First-principles data

At the r2SCAN+rVV10 level, Nb3Te4 (P6_3/m) shows a calculated band gap including spin-orbit coupling of 0.00 eV. When it is measured, the band gap is 0 eV (Nb3Te4 type, a metal, no gap).
At the r2SCAN meta-GGA level, Ti10CoSnSb4 (I422) shows a calculated band gap including spin-orbit coupling of 0.00 eV.
At the r2SCAN meta-GGA level, Y3Mg2Au4 (Amm2) shows a calculated band gap including spin-orbit coupling of 0.00 eV.
According to r2SCAN meta-GGA, Cu2Ag3Au8 (P2/m) has a calculated band gap including spin-orbit coupling of 0.00 eV.
According to r2SCANh, Mg8Be8Sn16BiP31 (P1) has a calculated band gap including spin-orbit coupling of 1.62 eV, a density ρ of 3.85 g/cc and a decomposition energy (negative if stable) of 48 meV/atom.
According to r2SCAN+rVV10, Cs2PaNpSe6 (Fm-3m) has a calculated band gap including spin-orbit coupling of 0.00 eV.
At the HSE06 hybrid DFT level, Sn4Se5S (C2/m) shows a calculated band gap including spin-orbit coupling of 0.00 eV.
According to HSE06 hybrid DFT, Ga7AlAs8 (F-43m) has a calculated band gap including spin-orbit coupling of 1.35 eV.
At the r2SCAN meta-GGA level, LiPaTiS4 (Imma) shows a calculated band gap including spin-orbit coupling of 0.00 eV.
At the r2SCAN meta-GGA level, Y2PdPt (Pmc21) shows a calculated band gap including spin-orbit coupling of 0.00 eV.
At the r2SCAN meta-GGA level, Hf2RhIn (P4/mmm) shows a calculated band gap including spin-orbit coupling of 0.00 eV.
According to HSE06 hybrid DFT, Pd8Sb2Se (C2/m) has a calculated band gap including spin-orbit coupling of 0.00 eV.
At the HSE06 hybrid DFT level, a random alloy of CuAlS0.75Se1.25 (I-42d) shows a calculated band gap including spin-orbit coupling of 2.56 eV and a calculated bandgap bowing coefficient b of 0.17 eV.
According to r2SCAN meta-GGA, HfNiBC (P4/nmm) has a calculated band gap including spin-orbit coupling of 0.00 eV.
At the HSE06 hybrid DFT level, NiGaSb (F-43m) shows a calculated band gap including spin-orbit coupling of 0.00 eV.
At the HSE06 hybrid DFT level, Pt3Pb2Se2 (Cmcm) shows a calculated band gap including spin-orbit coupling of 0.00 eV.